First-principles data

formula  symmetry  system  method  surface energy per unit area [J/m^2]
Ag3ZnIn  P2_1/m  (100) face  r2SCAN meta-GGA  0.82